DFT results

Ta8O13(SO4)8 (space group R-3)
functional: r2SCAN meta-GGA
cohesive energy E_c including the spin-orbit interaction: 5.55 eV atom⁻¹

Rb2PtS2 (space group Immm)
functional: r2SCAN+rVV10
cohesive energy E_c including the spin-orbit interaction: 3.76 eV atom⁻¹

Sc2Ir2O7 (space group #227)
functional: r2SCAN meta-GGA
cohesive energy E_c including the spin-orbit interaction: 5.90 eV atom⁻¹

Sc2HfRh (space group #123)
functional: r2SCAN meta-GGA
cohesive energy E_c including the spin-orbit interaction: 5.28 eV atom⁻¹

La2HfO5 (space group #15)
functional: r2SCAN meta-GGA
cohesive energy E_c including the spin-orbit interaction: 7.24 eV atom⁻¹

RbHfH2Cl8 (space group #2)
functional: r2SCAN+rVV10
cohesive energy E_c including the spin-orbit interaction: 3.31 eV atom⁻¹

CuWO3F2 (space group #11)
functional: r2SCAN meta-GGA
cohesive energy E_c including the spin-orbit interaction: 5.23 eV atom⁻¹

LiTaIrAl (space group #216)
functional: r2SCAN meta-GGA
cohesive energy E_c including the spin-orbit interaction: 5.53 eV atom⁻¹

CaPtF5 (space group #15)
functional: r2SCAN meta-GGA
cohesive energy E_c including the spin-orbit interaction: 4.24 eV atom⁻¹